{"compound": "MnFe2Ni", "space_group": "I4/mmm", "system": "+1% biaxial strain in the (001) plane", "method": "PBEsol+DMFT", "γel [mJ/(mol K²)]": 59.72}
{"compound": "Fe3Sn2", "space_group": "R-3m", "method": "PBEsol+DMFT", "γel [mJ/(mol K²)]": 121.45}
{"compound": "Al5As3S3", "space_group": "Pmm2", "method": "r2SCAN", "heat capacity at 50 K and constant volume [J/(mol K)]": 51, "heat capacity at 100 K and constant volume [J/(mol K)]": 119, "heat capacity at 200 K and constant volume [J/(mol K)]": 202, "heat capacity at 298 K and constant volume [J/(mol K)]": 236, "heat capacity at 600 K and constant volume [J/(mol K)]": 264, "heat capacity at 1000 K and constant volume [J/(mol K)]": 271}
{"compound": "Fe2Co4AlSi", "space_group": "R-3m", "method": "r2SCAN", "energy above hull (E_hull) [meV per atom]": 0.0, "cohesive energy [eV/atom]": 4.99, "N(EF) [per eV per atom]": 0.16, "bare Sommerfeld coefficient [mJ/(mol K²)]": 2.96, "density ρ [g cm⁻³]": 7.50}
{"compound": "BaLaMnO4", "space_group": "I4mm", "method": "r²SCAN+U", "energy above hull (E_hull) [meV per atom]": 36, "N(EF) [per eV per atom]": 0.16, "bare Sommerfeld coefficient [mJ/(mol K²)]": 2.59, "density ρ [g cm⁻³]": 6.49}
{"compound": "Ta3MoCo2", "space_group": "Fmm2", "method": "PBEsol+DMFT", "remark": "doubtful: differences from other cells or methods may come from unequal k-meshes, smearings or other settings", "γel [mJ/(mol K²)]": 12.828}
{"compound": "Zr6RhIn2", "space_group": "P-62m", "method": "r2SCAN", "energy above hull (E_hull) [meV per atom]": 19, "cohesive energy [eV/atom]": 5.36, "N(EF) [per eV per atom]": 1.00, "bare Sommerfeld coefficient [mJ/(mol K²)]": 21.24, "density ρ [g cm⁻³]": 7.37}
{"compound": "V2W", "system": "film, in (10-10) orientation,, ≈11-Å-thick layer, film plane {211} in the underlying cubic frame, outermost V exchanged for Nb", "method": "PBEsol+DMFT", "γel [mJ/(mol K²)]": 10.758}
{"compound": "IrInSb", "space_group": "F-43m", "method": "r2SCAN", "energy above hull (E_hull) [meV per atom]": 84, "cohesive energy [eV/atom]": 4.30, "N(EF) [per eV per atom]": 0.44, "bare Sommerfeld coefficient [mJ/(mol K²)]": 3.09, "density ρ [g cm⁻³]": 11.02, "formation energy per atom including spin-orbit coupling [eV/atom]": -0.260}
{"compound": "Y2Cu2Ga", "space_group": "C2/c", "method": "r2SCAN", "energy above hull (E_hull) [meV per atom]": 32, "cohesive energy [eV/atom]": 4.19, "N(EF) [per eV per atom]": 0.47, "bare Sommerfeld coefficient [mJ/(mol K²)]": 5.50, "density ρ [g cm⁻³]": 6.37}
{"compound": "YGaSi", "space_group": "Imma", "method": "r2SCAN", "heat capacity at 50 K and constant volume [J/(mol K)]": 19.2, "heat capacity at 100 K and constant volume [J/(mol K)]": 42.9, "heat capacity at 200 K and constant volume [J/(mol K)]": 62.1, "heat capacity at 298 K and constant volume [J/(mol K)]": 68.4, "heat capacity at 600 K and constant volume [J/(mol K)]": 73.2, "heat capacity at 1000 K and constant volume [J/(mol K)]": 74.1}
{"compound": "Ta3Nb3Sn2", "space_group": "R32", "method": "r2SCAN", "energy above hull (E_hull) [meV per atom]": 7, "cohesive energy [eV/atom]": 6.36, "N(EF) [per eV per atom]": 1.44, "bare Sommerfeld coefficient [mJ/(mol K²)]": 27.20, "density ρ [g cm⁻³]": 11.82, "formation energy per atom including spin-orbit coupling [eV/atom]": -0.157}
{"compound": "Ni5Au2Sb", "space_group": "I4/mmm", "method": "PBEsol+DMFT", "γel [mJ/(mol K²)]": 24.048}
{"compound": "CsYbInSe3", "space_group": "Cmcm", "method": "r²SCAN+rVV10", "energy above hull (E_hull) [meV per atom]": 55, "cohesive energy [eV/atom]": 3.78, "N(EF) [per eV per atom]": 0.54, "bare Sommerfeld coefficient [mJ/(mol K²)]": 7.62, "density ρ [g cm⁻³]": 5.66, "formation energy per atom including spin-orbit coupling [eV/atom]": -1.477}
{"compound": "La4AgIn", "space_group": "P21/m", "method": "r2SCAN", "energy above hull (E_hull) [meV per atom]": 35, "cohesive energy [eV/atom]": 3.81, "N(EF) [per eV per atom]": 0.95, "bare Sommerfeld coefficient [mJ/(mol K²)]": 13.44, "density ρ [g cm⁻³]": 6.70}
{"compound": "forsterite (Mg2SiO4)", "method": "r²SCAN, harmonic, at constant volume", "r2SCAN harmonic phonon heat capacity at 298 K [J/(mol K)]": 116.9, "expt.": "heat capacity 118 J/(mol K) (300 K)"}
{"compound": "Co5Ni", "space_group": "P-62m", "method": "PBEsol+DMFT", "γel [mJ/(mol K²)]": 97.98}
{"compound": "RuIrPd", "space_group": "P3m1", "method": "r2SCAN", "energy above hull (E_hull) [meV per atom]": 51, "cohesive energy [eV/atom]": 5.82, "N(EF) [per eV per atom]": 1.04, "bare Sommerfeld coefficient [mJ/(mol K²)]": 7.38, "density ρ [g cm⁻³]": 15.6, "formation energy per atom including spin-orbit coupling [eV/atom]": 0.009}
{"compound": "MnFeS2", "space_group": "P-4m2", "method": "r²SCAN+rVV10", "phonon entropy at 50 K [J/(mol K)]": 12.4, "phonon entropy at 100 K [J/(mol K)]": 36.4, "phonon entropy at 200 K [J/(mol K)]": 82.4, "phonon entropy at 298 K [J/(mol K)]": 116.8, "phonon entropy at 600 K [J/(mol K)]": 182.8, "phonon entropy at 1000 K [J/(mol K)]": 232.8}
{"compound": "Y4SbTe7", "space_group": "P-4m2", "method": "r²SCAN+rVV10", "energy above hull (E_hull) [meV per atom]": 61, "cohesive energy [eV/atom]": 4.50, "N(EF) [per eV per atom]": 0.14, "bare Sommerfeld coefficient [mJ/(mol K²)]": 4.0, "density ρ [g cm⁻³]": 6.62, "formation energy per atom including spin-orbit coupling [eV/atom]": -1.355}
{"compound": "SrPdIn6", "space_group": "P4/mmm", "method": "r2SCAN", "energy above hull (E_hull) [meV per atom]": 5, "cohesive energy [eV/atom]": 2.97, "N(EF) [per eV per atom]": 0.31, "bare Sommerfeld coefficient [mJ/(mol K²)]": 5.92, "density ρ [g cm⁻³]": 7.06}
{"compound": "PtTeS", "space_group": "C2/m", "method": "r²SCAN+rVV10", "energy above hull (E_hull) [meV per atom]": 36, "cohesive energy [eV/atom]": 4.30, "N(EF) [per eV per atom]": 0.19, "bare Sommerfeld coefficient [mJ/(mol K²)]": 1.32, "density ρ [g cm⁻³]": 9.08, "formation energy per atom including spin-orbit coupling [eV/atom]": -0.386}
{"compound": "Gd2O2Se", "space_group": "P-3m1", "method": "r2SCAN", "heat capacity at 50 K and constant volume [J/(mol K)]": 27.0, "heat capacity at 100 K and constant volume [J/(mol K)]": 61.5, "heat capacity at 200 K and constant volume [J/(mol K)]": 95.5, "heat capacity at 298 K and constant volume [J/(mol K)]": 109.0, "heat capacity at 600 K and constant volume [J/(mol K)]": 120.5, "heat capacity at 1000 K and constant volume [J/(mol K)]": 123.0}
{"compound": "Hf3TaRh2", "space_group": "P4/mmm", "method": "r2SCAN", "energy above hull (E_hull) [meV per atom]": 30, "cohesive energy [eV/atom]": 6.93, "N(EF) [per eV per atom]": 0.57, "bare Sommerfeld coefficient [mJ/(mol K²)]": 8.04, "density ρ [g cm⁻³]": 14.16, "formation energy per atom including spin-orbit coupling [eV/atom]": -0.614}
{"compound": "Mg16Al12S", "space_group": "R3m", "method": "r2SCAN", "energy above hull (E_hull) [meV per atom]": 103, "cohesive energy [eV/atom]": 2.56, "N(EF) [per eV per atom]": 0.34, "bare Sommerfeld coefficient [mJ/(mol K²)]": 23.2, "density ρ [g cm⁻³]": 2.16}
{"compound": "TiTa3O6", "space_group": "R-3", "method": "r²SCAN+U", "phonon entropy at 50 K [J/(mol K)]": 9, "phonon entropy at 100 K [J/(mol K)]": 40, "phonon entropy at 200 K [J/(mol K)]": 117, "phonon entropy at 298 K [J/(mol K)]": 186, "phonon entropy at 600 K [J/(mol K)]": 337, "phonon entropy at 1000 K [J/(mol K)]": 458}
{"compound": "Y4ScMg3", "space_group": "P4/mmm", "method": "r2SCAN", "energy above hull (E_hull) [meV per atom]": 22, "cohesive energy [eV/atom]": 3.27, "N(EF) [per eV per atom]": 1.10, "bare Sommerfeld coefficient [mJ/(mol K²)]": 20.80, "density ρ [g cm⁻³]": 3.49}
{"compound": "Zr2CoSi3", "space_group": "P63/mmc", "method": "PBEsol+DMFT", "γel [mJ/(mol K²)]": 6.540}
{"compound": "a-Ge0.44As0.06Sb0.2Te0.3", "method": "r²SCAN+rVV10", "remark": "a learned potential made the glass", "vibrational entropy at 300 K [k_B per atom]": 5.17, "zero-point energy [meV per atom]": 23.4}
{"compound": "Zn3CoN", "space_group": "P4/mmm", "method": "PBEsol+DMFT", "γel [mJ/(mol K²)]": 8.985}
{"compound": "LiCuPu2S5", "space_group": "Cmc21", "method": "r2SCAN", "energy above hull (E_hull) [meV per atom]": 39, "cohesive energy [eV/atom]": 4.47, "N(EF) [per eV per atom]": 0.63, "bare Sommerfeld coefficient [mJ/(mol K²)]": 13.41, "density ρ [g cm⁻³]": 7.09, "formation energy per atom including spin-orbit coupling [eV/atom]": -1.502}
{"compound": "Pd3NiSb8", "space_group": "R-3", "method": "PBEsol+DMFT", "γel [mJ/(mol K²)]": 9.43}